Computed values

## hexagonal Mg7Sb (P-6m2)
MACE-MPA-0 (machine-learned potential) results
conventional cell volume (Z = 1): 185.0 Å³
volume per atom: 23.13 Å³

## orthorhombic InGa3PBi3 (Pmm2)
PBEsol results
unit cell volume (8 atoms): 237.4 Å³

## cubic antiperovskite Ca3GeO
r2SCAN results
unit cell volume (5 atoms): 104.1 Å³

## orthorhombic K2MgCdP2 (Ibam)
r2SCAN+rVV10 results
volume of the unit cell: 597.1 Å³
number of atoms in the cell: 24